{"formula": "GaS/BiBrTe heterobilayer", "xc": "HSE06 with r2SCAN's spin-orbit shift", "computed band gap of the top layer [eV]": 3.30}
{"formula": "CF/Bi₂Te₂Se heterobilayer", "xc": "HSE06 with r2SCAN's spin-orbit shift", "computed band gap of the top layer [eV]": 4.91}